Computed values

LaY₅Al₃ in P6̄2m, #189; r²SCAN; net magnetization: 0.090 T; DOS spin polarization at E_F: 17 %